Computed values

r²SCAN+rVV10 predicts that Fm-3m LiCl(100) on Pn-3m Cu2O(110) has a shortest distance across of 1.85 Å.
r²SCAN+U predicts that NiPd4O5 [P42/m] has a volume of 12.2 Å³ per atom.
HISS predicts that pyrite-type manganese diselenide [Pa-3] (on the r2SCAN structure) has a calculated least direct gap of 2.31 eV.
r2SCAN predicts that BiScIn2O6 [R3] has an electrons per atom (filled shells, In 5s) of 0.6, a band centre from the valence band top (filled shells, In 5s) of -5.42 eV, an electrons per atom (filled shells, In 5p) of 0.7, a band centre from the valence band top (filled shells, In 5p) of -3.69 eV, an electrons per atom (filled shells, O 2p) of 5.0 and a band centre from the valence band top (filled shells, O 2p) of -2.64 eV.